Computed values

Compound	Space group	Theory	Result
GeIn₂O₇Si	Cm	DFT-LDA	cell volume (22 atoms) 267.2 Å³
Ba3CdO4	Cmmm	r2SCAN meta-GGA	unit cell volume 311.6 Å³; number of atoms in the cell 16
HfTaW₄	F-43m	r2SCAN meta-GGA	unit cell volume 424.8 Å³; number of atoms in the cell 24
LaLuO₈Ta₂	P2	DFT (PBE)	conventional cell volume (12 atoms) 158.8 Å³